1. C4H4N2O3 (P21/c): r2SCAN+rVV10 shifted to the HSE06 gap direct-transition absorption onset at α = 1 × 10⁴ cm⁻¹ 5.49 eV, theoretical absorption onset relative to the band gap 0.06 eV, direct-transition absorption onset at α = 10 × 10⁴ cm⁻¹ 6.35 eV, α_direct at λ = 589 nm 0.00 per μm, ideal solar conversion efficiency of a 0.5 micron thick PV cell without phonon-assisted absorption 0.0 %
2. FrAg₃S₂ (P3̄m1, No. 164): r2SCAN+rVV10 energy above the hull (EAH) 19 meV per atom, crystal density 5.64 g cm⁻³, ΔHf (incl. SOC) -0.471 eV/atom
3. Ti₄Co₂Al₅ (P2/m, No. 10): r2SCAN meta-GGA elastic stiffness C46 4.3 GPa
4. Sc₄Pd₂AgIn (R3̄m, No. 166): r2SCAN meta-GGA volume 19.5 A^3/atom
5. Rb2TlBr5 (I4mm): r2SCAN+rVV10 in-plane electron effective mass m*ab 0.37 m_0, conduction-band effective mass along c 0.67 m_0
6. GeSiTe₃ (R3̄, No. 148), neutral V_Ge center, Ge-rich conditions: r2SCAN+rVV10 formation energy E_f 1.56 eV
7. CdSe (P42/mnm), +1.5% biaxial strain in the (100) plane: HSE06 hybrid DFT theoretical min. direct gap 1.582 eV, strain energy per atom 1.998 meV per atom, average in-plane normal stress (+ tensile, − compressive) 0.751 GPa [experimental value: unstrained CdSe (hexagonal, P63mc): band gap 1.7 eV]
8. Ni₂AuCuIn₂ (P6̄m2, No. 187): DFT (PBEsol) density of states within about 0.2 eV of the Fermi energy 0.505 states/eV per atom
9. anti-K2NiF4-type Sr₄P₂O: r2SCAN+rVV10 average Sr Bader charge 1.43 e, average P Bader charge -2.10 e, average O Bader charge -1.53 e
10. TlAg₂NiF₈ (P2/m, No. 10): r2SCAN+U density of states effective mass for electrons 9.1 m_0, electron effective density of states (Nc) at 300 K 6.9e+20 cm^-3, energy separation to the next conduction band of the same spin 0.86 eV, hole effective mass 1.5 m_0, density of states effective mass of holes 2.9 m_0, Nv at 300 K 1.2e+20 cm^-3
11. MgZrZn10 (Pmmm): r2SCAN meta-GGA plasma energy 4.24 eV, root-mean-square Fermi velocity 6.62 ×10⁵ m/s, electrical resistivity times electron MFP 20.0 ×10⁻¹⁶ Ω m², ωp,min 3.30 eV, highest plasma frequency ωp in any direction 4.73 eV, ρλ along the most favorable axis 17.6 ×10⁻¹⁶ Ω m²
12. ZrGeTe (P4/nmm, No. 129): HSE06 + SOC Seebeck coefficient Sc of the undoped material at 300 K -12 uV/K, Seebeck coefficient Sc of the undoped material at 600 K -22 uV/K, Seebeck coefficient Sc of the undoped material at 900 K -27 uV/K
13. CaY₂Al₆ (P6/mmm, No. 191): r2SCAN meta-GGA CIELAB lightness L* 79, color coordinate a* 0.00, colour coordinate b* -2, CIELAB chroma C* 2
14. Ca₂TiPt₄Ge₃ (P4̄m2, No. 115): r2SCAN meta-GGA electric field gradient (EFG) Vzz at calcium nuclei -0.87 ×10²¹ V/m², ηQ(Ca) 0.70, unsigned quadrupole coupling constant (QCC) of Ca 0.856 MHz, frequency of the uppermost Ca NQR line 0.174 MHz, electric field gradient (EFG) Vzz at titanium nuclei 0.79 ×10²¹ V/m², ηQ(Ti) 0.00
15. Rh₃PtBi₄ (P2/m, No. 10): r2SCAN meta-GGA bare Drude plasma energy 5.80 eV, unscreened plasma energy (minimum over polarisation directions) 5.32 eV, first (lowest) plasmon energy 14.84 eV, plasmonic FOM (−Re ε/Im ε) at 633 nm 0.58, αs (opaque sample) 34 %, fraction of daylight transmitted by a 10-nm-thick film 31 %
16. Mn₄P₆ON₁₂ (I4̄3m, No. 217): r2SCAN meta-GGA Mn 3d electron count per atom (filled states) 5.2, normalized first moment of the occupied Mn 3d projected density of states about the VBM -2.00 eV, P 3p electron count per atom (filled states) 1.4, normalized first moment of the occupied P 3p projected density of states about the VBM -7.49 eV, O 2p electron count per atom (filled states) 5.3, normalized first moment of the occupied O 2p projected density of states about the VBM -4.30 eV
17. 2D heterostructure MoTeSe/Mo₀.₂₅W₀.₇₅S₂: r2SCAN+rVV10 with HSE06 band edges (remark: this method failed a lab check: barrier for holes) VBO (Mo₀.₂₅W₀.₇₅S₂ − MoTeSe) -0.206 eV
18. C16H11N2OP (P-1): r2SCAN+rVV10 O 2p electron count per atom (filled states) 4.9, normalized first moment of the occupied O 2p projected density of states about the VBM -2.07 eV, N 2p electron count per atom (filled states) 3.6, normalized first moment of the occupied N 2p projected density of states about the VBM -3.06 eV
19. Pd₂AuIn₂ (P4/mbm, No. 127): r2SCAN meta-GGA bandwidth of hyperbolic dispersion 0.00 eV, mean interband ε″ (800–2500 nm) 26
20. MgSbS₂Cl (C2/m, No. 12): r2SCAN+rVV10 average electron effective mass 0.48 m_0
21. NiPdAuSn (F4̄3m, No. 216): r2SCAN meta-GGA Fermi-level density of states 0.44 per eV per atom
22. Hf₂TiNi₂ (Immm, No. 71): r2SCAN meta-GGA formation enthalpy -0.33 eV/atom
23. NiPt₃Zn₂ (P4/mmm, No. 123): r2SCAN meta-GGA density of states at the Fermi energy including spin-orbit interaction 0.45 per eV per atom, cohesive energy Ec including the spin-orbit interaction 4.21 eV/atom
24. NaTlCaO₃ (P2₁/m, No. 11): r2SCAN meta-GGA bandgap (r2SCAN, SOC not included) 1.43 eV
25. Ni₆SnAs (P4/mmm, No. 123): r2SCAN meta-GGA average Bader volume per Ni atom 11.0 Å^3, average Bader volume per Sn atom 14.7 Å^3, average Bader volume per As atom 14.0 Å^3
26. NaLaGa₄S₈ (Fddd, No. 70), Zr_La center, Wyckoff position 8a (0.12, 0.12, 0.12): r2SCAN with HSE06 band edges FWHM at 300 K of the luminescence from hole capture by a centre of charge 0 0.32 eV
27. tetragonal Mn₃Ge: r2SCAN meta-GGA average linear thermal expansion coefficient at 300 K 22.0 10⁻⁶/K, αL (full QHA, 300 K) 31.0 10⁻⁶/K, electronic thermal expansion coefficient αel 1.1 10⁻⁶/K, thermodynamic Gruneisen parameter (300 K) 2.01, rate of pressure rise with temperature at constant volume at 300 K 6.1 MPa/K, relative volume increase due to zero-point motion 0.87 % of volume
28. MgNb₈O₁₄ (Pbam, No. 55): r2SCAN meta-GGA net magnetization 0.00 μ_B/atom
29. TaO₂(100)/cubic CdS(110): r2SCAN+rVV10 shortest interfacial contact distance 2.19 angstrom, dipole-induced potential shift at the interface 0.12 eV
30. Sc₃ZnN (Cmmm, No. 65): r2SCAN meta-GGA volume 17.0 A^3/atom
31. Ba₂LaNbO₆ (I4/m, No. 87): HSE06 hybrid DFT theoretical Eg 4.60 eV
32. SrNi2In (R-3m): r2SCAN meta-GGA electric field gradient (EFG) Vzz at strontium nuclei -8.37 ×10²¹ V/m², ηQ(Sr) 0.00, unsigned quadrupole coupling constant (QCC) of Sr 61.7 MHz, frequency of the uppermost Sr NQR line 10.3 MHz, electric field gradient (EFG) Vzz at nickel nuclei 3.08 ×10²¹ V/m², ηQ(Ni) 0.00